Within r2SCAN+U, Cr1 Fr1 O7 V2 in P2/c is found to have a magnitude of the spin contribution to the chromium magnetic moment in the presence of SOC of 2.38 μB and a total ms (with SOC) of 3.00 μB per formula unit.

Ca2 O6 Ti1 V1 in P2₁/m was studied in r2SCAN+U, where its energy above the hull (EAH) equals 10 meV per atom and its volumetric mass density equals 4.16 g/cm³.

Zn1 Zr1 in Pnma was studied in r²SCAN, where its EFG tensor eigenvalue Vzz for Zr equals 3.49 ×10²¹ V/m², its η of the EFG at Zr equals 0.69, its magnitude of CQ(Zr) equals 14.9 MHz, its Zr NQR frequency ν_NQR (highest line) equals 4.14 MHz, its EFG tensor eigenvalue Vzz for Zn equals 4.39 ×10²¹ V/m² and its η of the EFG at Zn equals 0.19.

Within r2SCAN0, Rb2LiCrI6 in P-3m1 is found to have a theoretical band gap of 2.71 eV.

Within AM05, Ge1 Nb1 Ta1 in I4mm is found to have an average DOS within approximately ±0.2 eV of the Fermi level of 0.537 states/eV per atom and a mean carrier speed at the Fermi energy of 4.790 10⁵ m/s.

Within r²SCAN, K1 O8 Pr1 S2 in P1̄ (temperature: 300 K) is found to have an a-axis lattice thermal conductivity of 1.2 W m⁻¹ K⁻¹, a lattice thermal conductivity along the b axis of 1.4 W m⁻¹ K⁻¹ and a κL,c of 0.98 W m⁻¹ K⁻¹.

Ag3 Br6 Lu1 in C2/m was studied in r2SCAN+rVV10, where its ΔEf equals -1.05 eV per atom.

Within r2SCAN+rVV10, Ta₂C(0001) covered by La(001) is found to have a work of separation (WoS) of 2.74 J/m², a Wad (capped at 2γ_metal) of 1.68 J/m², a contact angle of 0 ° and an interface spacing of 2.68 angstrom.

Within r²SCAN, Co1 Ge1 Ni3 Ru2 Si5 in P4mm is found to have a theoretical band gap of 0.00 eV.

Within r²SCAN, gallium replacing silicon at the interface between type-B NiSi₂(111) and Si(111) (0.49×10¹⁴/cm²) (remark: an idealized interface; this method failed its lab check) is found to have an impurity energy at the interface relative to the Si interior of -0.66 eV, an E(solute at interface) − E(solute in bulk NiSi₂) of 0.46 eV and a ΔφBn, doped minus clean interface of 0.01 eV.

Within r2SCAN+rVV10, In2 Se3 in R3̄ is found to have a stiffness coefficient c15 of 1.5 GPa.

Pd6 Pt5 Sn1 in Cmmm was studied in r²SCAN, where its electronic density of states N(EF) with SO coupling equals 1.05 per eV per atom.